| crystal | symmetry | system | theory | lowest zone-centre optic mode frequency (negative when imaginary) [cm^-1] |
|---|---|---|---|---|
| Ni2BiPO7 | Cm | on the lattice of Ni2VPO7 | DFT-PBEsol | 26.66 |
| orthorhombic Ba₆NaCd₂In₃ | Immm, #71 | (010) plane strained biaxially by +1% | DFT-PBEsol | 21.87 |